DFT results

- lead dichloride (PbCl2), (001)-oriented film, ca. 9 Å thick, outermost chlorine exchanged for bromine: HSE06@PBE calculated band gap 4.07 eV
- monoclinic FrPu2F8 [No. 12]: HSE06 calculated band gap 0.00 eV
- monoclinic LiLa2NbO6 [No. 14]: HSE06 calculated band gap 5.16 eV
- orthorhombic Ni5GeO4(BO3)2 [No. 26]: r²SCAN+U calculated band gap 0.84 eV
- KNbO3 [P-1]: HSE06 calculated band gap 5.14 eV
- La4Co3O9 [Pnma]: HSE06 calculated band gap 3.28 eV
- monoclinic As2SO6 [No. 15]: HSE06 calculated band gap 5.18 eV
- cubic Be3HgSe4 [No. 215]: PBE0 calculated band gap 3.30 eV
- BaSn(PO4)2 [C2/m]: GW (G0W0 from r²SCAN) calculated band gap 7.35 eV [observed: optical gap 3.65 eV (UV absorption edge, UV-Vis absorption)]
- orthorhombic CsLiCe2S4 [No. 63]: HSE06 calculated band gap 2.71 eV
- cassiterite (stannic oxide), with r2SCAN cell and atomic positions: G0W0 from r²SCAN, plus r²SCAN's shift by spin-orbit coupling calculated band gap 3.31 eV [observed: band gap 3.6 eV (n-type)]
- In4Ga3AlP8 [P-4m2]: sX-LDA calculated band gap 1.45 eV